Calculated properties

Ti2Rh6B (Fm-3m) (element: Rh) was studied in r2SCAN, initial state alone, where its mean initial-state estimate of the Rh 3d5/2 binding energy equals 307.05 eV and its range of the initial-state estimates of Rh 3d5/2 over the sites equals 0.00 eV.